Computed values

Compound  Space group  Method  Formation enthalpy [eV atom⁻¹]
ordered BaGe0.5Si0.5  No. 38  r2SCAN+rVV10  -0.64
Sc4ZrN4  I4/m  r2SCAN+rVV10  -1.96